DFT results

Rb2PtCr2Te4 (space group Fmmm) | r2SCAN+rVV10 | conventional cell volume 1133 Å³ | number of atoms in the cell 36 | volume per atom 31.48 Å³